DFT results

compound  space group  case  theory  remark  result
Ga3CuP2S2  Pmn2_1  temperature: 300  DFT-r2SCAN  -  share of the heat-carrying phonons' scattering that is by four-phonon collisions at 300 K by the Boltzmann equation in r2SCAN 8 %; free path beyond which half of the heat is carried at 300 K by the Boltzmann equation in r2SCAN 286.4 nm
Ca2Co3O8  R-3m  -  DFT-r2SCAN  -  density 4.41 g/cm³; cohesive energy 4.98 eV/atom
CuKCl2  I-42d  -  DFT-PBE  -  formation energy -1.2 eV/atom
BiPdMg  F-43m  -  DFT-PBEsol  -  volume 22 Å³/atom
half-Heusler TiCoSb  F-43m  -  B3LYP  -  calculated smallest direct gap 2.908 eV
Al2ScBiO6  R3  neutral lithium in an interstitial position, 40-atom cell  rSCAN  doubtful: the moment doesn't fit the electron count, so bands are partly filled on this k-mesh  calculated widest gap near the Fermi level 3.320 eV; calculated gap between filled and empty levels 0.000 eV
Ru2AlSi  P4/mmm  -  optB88-vdW  doubtful: it includes the strain energy of another functional's geometry  energy of mixing from RuAl and RuSi in the Pm-3m structure -55.58 meV/atom
Mg2B2O  R-3m  -  DFT-r2SCAN  -  density 3.00 g/cm³; energy above competing phases 82 meV/atom; cohesive energy 4.95 eV/atom; states at Fermi level 0.13 per eV per atom
MgFe2Cr3O8  R-3m  -  PBE+U  -  magnetic moment 0.0 μB/atom
SnGaBaH  P3m1  -  r2SCAN+rVV10  -  volume 24 Å³/atom
Cs3Si2Cl11  P-42m  -  r2SCAN+rVV10  -  formation energy -1.8 eV/atom
NiMnAs  P-62m  -  r2SCAN+rVV10  -  magnetic moment 0.0 μB/atom